First-principles data

r2SCAN run on Sm3Ru2Ge4 [C2/m] finished: Tc (μ* = 0.10, no 4f moments) = 0.79 K, Tc (μ* = 0.16, no 4f moments) = 0.14 K
r2SCAN run on HoNiSi2 [#63] finished: Tc (μ* = 0.10, no 4f moments) = 0.74 K, Tc (μ* = 0.16, no 4f moments) = 0.00 K